Calculated properties

Pt in Fm-3m was studied in PET-MAD-S 1.6 (machine-learned potential), where its volume of the conventional unit cell equals 61.66 Å³, its number of atoms in the cell equals 4 and its volume per atom equals 15.42 Å³. Within MS-B86bl, Sc4As3N in Pm-3m, no. 221 is found to have a unit cell volume (8 atoms) of 150.1 Å³.